When Zr4MnIr3 [I4/mmm] is calculated with r2SCAN meta-GGA, the bandwidth of the spin-wave dispersion is 162 meV. We ran r2SCAN meta-GGA on V2Co2Zn [P4/mbm] (remark: The state that began with all its spins parallel has lost its moments, and lies 11 meV per spin above this order in r2SCAN, which is far less than parallel spins do in the model. So its spins don't follow the model, and none of these values can be relied on) and found that its bandwidth of the spin-wave dispersion is 205 meV and its minimum magnon velocity v_min is 31 km/s.